Calculated properties

* HfNb3Mn8 [Cm]: r2SCAN meta-GGA ρλ product along the least favorable axis 57.8 ×10⁻¹⁶ Ω m²
* Y2Ru5Zn5 intermetallic [Pmmm]: r2SCAN meta-GGA ρλ product along the least favorable axis 17.8 ×10⁻¹⁶ Ω m², spin polarization of the current 6 %
* Sc2Co5Zn5 [Pmmm]: r2SCAN meta-GGA ρλ product along the least favorable axis 22.6 ×10⁻¹⁶ Ω m², spin polarization of the current 60 %
* Y3AsS2 [Immm]: r2SCAN meta-GGA ρλ product along the least favorable axis 14.6 ×10⁻¹⁶ Ω m²
* TaWB2 (tantalum tungsten boride) [Amm2]: r2SCAN meta-GGA ρλ product along the least favorable axis 12.3 ×10⁻¹⁶ Ω m²
* ZnGa intermetallic [C2/m]: r2SCAN meta-GGA ρλ product along the least favorable axis 10.7 ×10⁻¹⁶ Ω m²
* ScHf4Zr4 intermetallic [I4/mmm]: r2SCAN meta-GGA ρλ product along the least favorable axis 11.9 ×10⁻¹⁶ Ω m²
* TaAuAl2 intermetallic [P4/mmm]: r2SCAN meta-GGA ρλ product along the least favorable axis 20.2 ×10⁻¹⁶ Ω m²